Simulation summary

crystal	symmetry	system	functional	remark	result
NbPtGe	P63mc	-	PET-OMAD-S (machine-learned potential)	-	enthalpy of formation -0.51 eV atom⁻¹
Na4Ac3ScS8	R-3m	-	r²SCAN+rVV10	-	E_hull 57 meV/atom; atomisation energy per atom 4.84 eV atom⁻¹; crystallographic density D_x 4.42 g cm⁻³; ΔE_f with SOC -2.033 eV atom⁻¹
olivine FeMgSiO4	-	-	r²SCAN+U	-	average on-site harmonic force constant for magnesium 176 N/m; average on-site harmonic force constant for iron 153 N/m; average on-site harmonic force constant for silicon 734 N/m; average on-site harmonic force constant for oxygen 285 N/m
TiCsP2O7	P21/c, no. 14	-	r²SCAN+U	-	mean combined spin moment of each Ti atom and the polarization it induces 1 μB
Ag2RbIBr6	P1, no. 1	-	r²SCAN+rVV10	-	computed band gap 1.00 eV
Zr2Tl3LiSe6	C2/m, no. 12	-	r²SCAN+rVV10	-	E_hull 2 meV/atom; atomisation energy per atom 4.24 eV atom⁻¹; crystallographic density D_x 6.88 g cm⁻³; ΔE_f with SOC -1.136 eV atom⁻¹
Sn2ZnMgAs4	I-4, no. 82	-	r²SCAN+rVV10	-	zz component of the Mg electric-field-gradient tensor in its principal axis system -0.05 ×10²¹ V/m²; asymmetry parameter of the electric field gradient at Mg 0.00; absolute value of the nuclear quadrupole coupling constant of magnesium 0.243 MHz; frequency of the uppermost Mg NQR line 0.073 MHz; zz component of the Zn electric-field-gradient tensor in its principal axis system 0.45 ×10²¹ V/m²; asymmetry parameter of the electric field gradient at Zn 0.00
tungsten(IV) selenide (WSe2)	P63/mmc, no. 194	diffusion of interstitial Ni, bulk 2H, charge state 0	HSE06 hybrid DFT	-	(0 0 1) in-plane migration barrier 1.17 eV
eulytine (bismuth orthosilicate)	-	electron transport	HSE06+SOC	-	absolute Seebeck coefficient S(T = 900 K) at doping level N = 1e+18 cm⁻³ -788 uV/K; absolute Seebeck coefficient S(T = 900 K) at doping level N = 1e+19 cm⁻³ -589 uV/K; absolute Seebeck coefficient S(T = 900 K) at doping level N = 1e+20 cm⁻³ -391 uV/K; absolute Seebeck coefficient S(T = 900 K) at doping level N = 1e+21 cm⁻³ -192 uV/K
ferrous perrhenate (FeRe2O8)	C2/m, no. 12	-	r²SCAN+U+rVV10	-	enthalpy of formation -1.77 eV atom⁻¹
CsS3I	R3m, no. 160	-	DFT (PBEsol)	-	enthalpy of formation -0.36 eV atom⁻¹
La2PdGa3	Fmmm	on the lattice of Sr2PdGa3	DFT (PBEsol)	-	density of states within about 0.4 eV of the Fermi energy 0.863 states/eV per atom
amorphous Zn58Sn42 oxide	-	-	r²SCAN+rVV10	a learned potential made the glass	harmonic specific heat at 500 K 0.495 kJ/(kg K); harmonic specific heat at 600 K 0.509 kJ/(kg K)
MgCa2N	R-3m, no. 166	-	r2SCAN meta-GGA	-	unscreened Drude ħω_p 4.68 eV; minimum unscreened plasma energy over polarizations 0.85 eV; lowest plasmon energy 4.84 eV; width of the transparency window above the plasmon 0.00 eV; opaque-surface solar absorptance α_sol 38 %
trizinc divanadate (Zn3V2O8)	Cmce, no. 64	Ca_V defect, 1/4 substitution	DFT-LDA	doubtful: the moment doesn't fit the electron count, so bands are partly filled on this k-mesh	net magnetic moment of the simulation cell (spin only) 2.488 μB; maximum local spin moment 0.463 μB
MoMgLa2O6	P-1, no. 2	-	r²SCAN+U	-	shortest Mo–O distance 2.00 Å; shortest Mg–O distance 2.05 Å; shortest La–O distance 2.39 Å